DFT results

Ni2O3 [C2/m] by r2SCAN+U → largest atomic moment 1.65 μB, magnetisation 0.00 T, lead of parallel spins over the best other order -13 meV per magnetic atom
costibite (cobalt antimony sulfide) by r²SCAN → field gradient Vzz (Co) 1.73 ×10²¹ V/m², field gradient's asymmetry (Co) 0.91, quadrupole coupling size (Co) 17.5 MHz, highest NQR line (Co) 3.43 MHz, field gradient Vzz (Sb) 37.2 ×10²¹ V/m², field gradient's asymmetry (Sb) 0.21
Ba-Y-Zn compound Ba2YZn6 [P6/mmm] by r²SCAN → resistivity times mean free path along worst axis 16.7 ×10⁻¹⁶ Ω m²
tetragonal HfO2(001) covered by Ta2Se3(10-1), coincidence cell 2 by r2SCAN+rVV10 with HSE06 band edges (remark: this method failed a lab check: a barrier's change between two metals on one substrate) → electron barrier 1.90 eV, hole barrier 4.41 eV
cobalt palladium sulfide CoPd3S4 [P4_2/m], (111) face by PBEsol → surface energy 0.76 J/m²
lithium promethium holmium selenide Li4PmHo3Se8 [R-3m] by r2SCAN shifted to the HSE06 gap (remark: 4f levels left out) → calculated onset above band gap 1.07 eV, onset of direct absorption at 10 per μm 3.46 eV, direct absorption at 589 nm 0.00 per μm, efficiency of an ideal solar cell 0.5 μm thick by direct absorption 2.6 %
P-4m2 AlInP2(112) [zincblende (110)] on F-43m BeTe(110) by r2SCAN+rVV10 (remark: not checked against measurements) → valence offset (film less substrate) -0.44 eV, conduction offset (film less substrate) -0.67 eV
Ga4Sb2O9 [Pbam] by r2SCAN shifted to the HSE06 gap → refractive index at 589 nm (along a) 2.01, refractive index at 589 nm (along b) 2.05, refractive index at 589 nm (along c) 2.03
Rb3BP2 [C2/c] by r2SCAN and r2SCAN+rVV10 → static dielectric constant 7.8
C4H8N4 [P2_1/c] by r2SCAN+rVV10 → nearest neighbours (H–N) 1.03 Å, nearest neighbours (C–H) 1.09 Å, nearest neighbours (C–N) 1.31 Å
thallium vanadium chloride TlV2Cl8 [C2/m] by r2SCAN+U+rVV10 → mean Bader basin volume (Tl) 31.3 Å³, mean Bader basin volume (V) 10.2 Å³, mean Bader basin volume (Cl) 32.6 Å³
Ca2MoSeO8 [I-4] by TASK (remark: doubtful) → hole mass (harmonic mean over directions) 5.061 m_e
ordered Ba0.8Ca0.2F2 [I4/m], at 300 K by r²SCAN → cubic forces at classical thermal displacements percent of harmonic 23, four phonon percent of heat carrying phonons scattering 7, tunnelling percent of conductivity 15
strontium yttrium silver sulfide SrYAgS3 [P2_1/m] by r²SCAN → nearest neighbours (Ag–S) 2.52 Å, nearest neighbours (Y–S) 2.76 Å, nearest neighbours (Sr–S) 3.04 Å
eta-AuSn4 [Ccce], -1.5% uniaxial strain along [100] by MACE-MPA-0 (machine-learned potential) → lowest optical phonon at the zone centre (negative if imaginary) 17.67 cm⁻¹
C4H14F5InN2 [Ibam] by r2SCAN+rVV10 → elastic constant (C11) 30.7 GPa, elastic constant (C12) 24.1 GPa, elastic constant (C13) 21.2 GPa, elastic constant (C22) 44.3 GPa, elastic constant (C23) 35.2 GPa, elastic constant (C33) 98.5 GPa
barium hafnium telluride Ba2HfTe4 [P2_1/m] by r2SCAN+rVV10 → volume 39.6 Å³ per atom
calcium hexafluoroplatinate [R-3] by HSE06 → electronic permittivity 2.32, refractive index 1.52, birefringence 0.022, reflectance below the gap 0.043, electronic polarisability 8.57 Å³ per formula unit
amorphous As19Ge9S72 by r2SCAN+rVV10 (remark: a learned potential made the glass) → density 2.715 g/cm³, Young's modulus 12.722 GPa, mean coordination 2.367, mean bond length 2.221 Å, formation energy -0.090 eV/atom
ordered Sc0.6Al0.4N [R-3m], substitutional oxygen on the nitrogen site (O_{N}) (site 3 of 3), 1 in 20 by SevenNet-l3i5+D3(BJ) (machine-learned potential) → substitution energy -2.73 eV
K4OBr2 [I4/mmm] by r2SCAN+rVV10 → vibrational free energy (50 K) 21 meV/atom, vibrational free energy (100 K) 13 meV/atom, vibrational free energy (200 K) -16 meV/atom, vibrational free energy (298 K) -56 meV/atom, vibrational free energy (600 K) -225 meV/atom, vibrational free energy (1000 K) -507 meV/atom
NiZn2Al [Pmmn] by r²SCAN → plasma frequency 6.25 eV, rms Fermi velocity 8.14 ×10⁵ m/s, resistivity times mean free path 11.1 ×10⁻¹⁶ Ω m², lowest plasma frequency 5.17 eV, highest plasma frequency 7.23 eV, resistivity times mean free path along best axis 8.96 ×10⁻¹⁶ Ω m²
BeAl2VO6 [P21/c] by r2SCAN+U (remark: the magnetic order is undecided) → largest atomic moment 0.78 μB, magnetisation 0.00 T, lead of parallel spins over the best other order 0.0 meV per magnetic atom
lithium actinium oxide LiAcO2 [Cmcm] by r²SCAN → electron effective mass 0.57 electron masses
magnesium beryllium tin phosphide MgBeSn2P4 [I-4], substitutional lithium on the beryllium site (Li_{Be}), in the growth that favours it most by r2SCAN with HSE06 band edges → formation energy with Fermi level at valence band top (charge 0) 1.54 eV, formation energy with Fermi level at valence band top (charge -1) 1.60 eV
neptunium plutonium iodide NpPuI6 [C2/c] by r2SCAN+rVV10 → nearest neighbours (Pu–I) 3.09 Å, nearest neighbours (Np–I) 3.11 Å
Pd-Au-Zn compound Pd6AuZn [P4/mmm] by r²SCAN → states at the Fermi level per eV per atom of its element (Pd 4d) 1.19, states at the Fermi level per eV per atom of its element (Au 5d) 0.17, states at the Fermi level per eV per atom of its element (Zn 3d) 0.006
CsLi2(NH2)3 [Cmcm] by r2SCAN+rVV10 → hole mass (along c) 0.66 m_e, hole mass (along b) 4.9 m_e, hole mass (along a) 5.6 m_e
Pm-3m ScF3(110) on P63/mmc WSe2(0001) by r2SCAN+rVV10 → work of separation 0.122 J/m², shortest distance across 3.16 Å, interface dipole 0.0480 eV
Zr-Co-Ga compound Zr3Co8Ga [R3m] by r²SCAN → magnetisation 0.67 T, spin polarisation at Fermi level -52 %
Ag2MgGeSe4 [I-4], at 300 K by r2SCAN+rVV10 → frequency below which heat is carried in 100 nm grains (50%) 36 cm-1, frequency below which heat is carried in 100 nm grains (90%) 105 cm-1
La3Ir7Rh2 [R-3m] by HSE06 (remark: doubtful: it includes the strain energy of another functional's geometry) → formation energy -0.62 eV per atom